Simulation summary

| compound | space group | case | theory | result |
|---|---|---|---|---|
| Fe8NbTi3 | R3m | - | r2SCAN | ρλ along the worst axis 15.7 ×10⁻¹⁶ Ω m²; transport spin polarization 1 % |
| Sr4SbPO | I4mm | temperature: 300 K | r2SCAN+rVV10 | κ_lat (a axis) 1.9 W/m·K; κph ∥ b 1.9 W/m·K; κL along c 1.3 W/m·K |